- rhombohedral SnCuNa2Cl6 (R3), at 1 GPa: PBEsol+DMFT γ 7.46 mJ/(mol K²)
- SrMg2Rh (Cmcm): PBEsol+DMFT γ 5.560 mJ/(mol K²)
- tetragonal Ni2CaSb2O4Se2 (I4/mmm), +2.4% uniaxial strain along [110]: PBEsol+DMFT γ 12.95 mJ/(mol K²)
- tetragonal AlSnMn (P42/mmc), on the lattice of MnGaAl: PBEsol+DMFT γ 22.587 mJ/(mol K²)
- tetragonal CoIr9Ru2 (P4/mmm), at 1.5 GPa: PBEsol+DMFT γ 28.73 mJ/(mol K²)
- tetragonal CuRuBa2N (P4/mmm): PBEsol+DMFT γ 5.385 mJ/(mol K²)
- Mn6N (P-31m), -0.8% biaxial strain in the (0001) plane: PBEsol+DMFT γ 28.441 mJ/(mol K²)
- TaMoS2Se2 (R3m): PBEsol+DMFT γ 6.744 mJ/(mol K²)